Computed values

Task: estimate the r²SCAN+rVV10 result for KAgZrSe3 in Cmcm.
Answer: average partial charge on potassium by Bader partitioning 0.82 e, average partial charge on silver by Bader partitioning 0.14 e, average partial charge on zirconium by Bader partitioning 2.05 e and average partial charge on selenium by Bader partitioning -1.00 e

Q: What does DFT (r2SCAN) give for HoTl in Pm-3m?
A: The average partial charge on holmium by Bader partitioning is 1.37 e and the average partial charge on thallium by Bader partitioning is -1.37 e.

Task: estimate the DFT (r2SCAN) result for Ag2Ca2Sn in P4/mbm.
Answer: average partial charge on calcium by Bader partitioning 1.38 e, average partial charge on silver by Bader partitioning -0.95 e and average partial charge on tin by Bader partitioning -0.86 e

Q: What does DFT (r2SCAN) give for Mg3Ni2Sn3 in Cmcm?
A: The average partial charge on magnesium by Bader partitioning is 1.56 e, the average partial charge on nickel by Bader partitioning is -1.06 e and the average partial charge on tin by Bader partitioning is -0.85 e.

Task: estimate the DFT (r2SCAN) result for Ir2NiZn in C2/m.
Answer: average partial charge on nickel by Bader partitioning 0.26 e, average partial charge on iridium by Bader partitioning -0.41 e and average partial charge on zinc by Bader partitioning 0.55 e

Q: What does DFT (r2SCAN) give for CaH4N12P6 in Cmce?
A: The average partial charge on calcium by Bader partitioning is 1.64 e, the average partial charge on phosphorus by Bader partitioning is 3.67 e, the average partial charge on nitrogen by Bader partitioning is -2.12 e and the average partial charge on hydrogen by Bader partitioning is 0.45 e.

Task: estimate the DFT (r2SCAN) result for AuBNi3Y in P6/mmm.
Answer: average partial charge on yttrium by Bader partitioning 1.76 e, average partial charge on nickel by Bader partitioning -0.20 e, average partial charge on gold by Bader partitioning -0.83 e and average partial charge on boron by Bader partitioning -0.32 e

Task: estimate the DFT (r2SCAN) result for Fe5PdRh4 in P4/mmm.
Answer: average partial charge on iron by Bader partitioning 0.67 e, average partial charge on rhodium by Bader partitioning -0.67 e and average partial charge on palladium by Bader partitioning -0.66 e

Q: What does DFT (r2SCAN) give for Ba2InMg4Zn3 in P-4m2?
A: The average partial charge on barium by Bader partitioning is 1.17 e, the average partial charge on magnesium by Bader partitioning is 1.21 e, the average partial charge on zinc by Bader partitioning is -1.82 e and the average partial charge on indium by Bader partitioning is -1.70 e.

Q: What does DFT (r2SCAN) give for Al3La2MgZn4 in P-4m2?
A: The average partial charge on lanthanum by Bader partitioning is 1.41 e, the average partial charge on magnesium by Bader partitioning is 1.43 e, the average partial charge on zinc by Bader partitioning is -1.37 e and the average partial charge on aluminum by Bader partitioning is 0.41 e.

Task: estimate the DFT (r2SCAN) result for CMoTa in P4/nmm.
Answer: average partial charge on tantalum by Bader partitioning 1.81 e, average partial charge on molybdenum by Bader partitioning 0.11 e and average partial charge on carbon by Bader partitioning -1.93 e

Task: estimate the r²SCAN+rVV10 result for C5H6N2O4 in C2/c.
Answer: average partial charge on carbon by Bader partitioning 0.08 e, average partial charge on hydrogen by Bader partitioning 0.13 e, average partial charge on oxygen by Bader partitioning -0.49 e and average partial charge on nitrogen by Bader partitioning 0.41 e

Q: What does DFT (r2SCAN) give for HfIrRh2 in P4/mmm?
A: The average partial charge on hafnium by Bader partitioning is 1.83 e, the average partial charge on rhodium by Bader partitioning is -0.49 e and the average partial charge on iridium by Bader partitioning is -0.86 e.

Q: What does DFT (r2SCAN) give for O8S2TlTm in C2/m?
A: The average partial charge on thallium by Bader partitioning is 0.90 e, the average partial charge on thulium by Bader partitioning is 2.35 e, the average partial charge on sulfur by Bader partitioning is 4.12 e and the average partial charge on oxygen by Bader partitioning is -1.44 e.

Q: What does r²SCAN+rVV10 give for CsDyI6Pb in P312?
A: The average partial charge on cesium by Bader partitioning is 0.84 e, the average partial charge on lead by Bader partitioning is 1.03 e, the average partial charge on dysprosium by Bader partitioning is 1.91 e and the average partial charge on iodine by Bader partitioning is -0.63 e.

Q: What does r²SCAN+rVV10 give for C30H22F10N2O4 in P-1?
A: The average partial charge on carbon by Bader partitioning is 0.37 e, the average partial charge on hydrogen by Bader partitioning is 0.14 e, the average partial charge on oxygen by Bader partitioning is -1.22 e, the average partial charge on nitrogen by Bader partitioning is -1.34 e and the average partial charge on fluorine by Bader partitioning is -0.67 e.